DFT results

GaSi2P [R3m, no. 160]
functional: G0W0@r2SCAN
computed minimum direct gap minus fundamental gap from G0W0, excluding exciton binding: 0.47 eV

CsBeVO4 [F-43m, no. 216]
functional: G0W0@r2SCAN
computed minimum direct gap minus fundamental gap from G0W0, excluding exciton binding: 0.15 eV

Cs3PO3S [P21/m, no. 11]
functional: G0W0@r2SCAN
computed minimum direct gap minus fundamental gap from G0W0, excluding exciton binding: 0.00 eV

K2NaAlP2 [Ibam, no. 72]
functional: G0W0@r2SCAN
computed minimum direct gap minus fundamental gap from G0W0, excluding exciton binding: 0.30 eV

RbScO2 [R-3m]
functional: G0W0@r2SCAN
computed minimum direct gap minus fundamental gap from G0W0, excluding exciton binding: 0.42 eV